First-principles data

Calculations on a barium antisite on the tin site (BaSn) in Ruddlesden–Popper Ba3Sn2O7 with r²SCAN with HSE06 band edges (remark: further charges may be stable) yield an E_CBM - E(2+/1+) of 2.63 eV, an E(1-/2-) - E_VBM of 1.93 eV and an E_CBM - E(1-/2-) of 1.61 eV.

Calculations on a substitutional manganese impurity at the titanium site (MnTi) in BaTi4O9 (space group #59) (4e site (0.25, 0.63, 0.25)) with r²SCAN with HSE06 band edges (remark: further charges may be stable) yield a donor ionization energy (1+/0) of 3.55 eV, an acceptor ionization energy (0/1-) of 2.94 eV, an E_CBM - E(0/1-) of 1.49 eV, an E(1-/2-) - E_VBM of 3.44 eV and an E_CBM - E(1-/2-) of 0.99 eV.

With DD-RSH-CAM, we obtain for a substitutional chromium impurity at the zinc site (CrZn) in AgZnGaS3 (space group #8) a donor ionization energy (1+/0) of 2.43 eV.

With r²SCAN with HSE06 band edges, we obtain for C on In's site in bixbyite In2O3 (space group Ia-3) (site 24d at 0.28 0 0.25) a donor ionization energy (1+/0) of 0.03 eV.

With DD-RSH-CAM, we obtain for La on Hg's site in wurtzite-stannite Cu2HgGeS4 (space group Pmn21) a donor ionization energy (1+/0) of 0.01 eV.

Calculations on tungsten at an interstitial site (W_{i}) in 4H-SiC (space group #186) with HSE yield a donor ionization energy (1+/0) of 1.22 eV.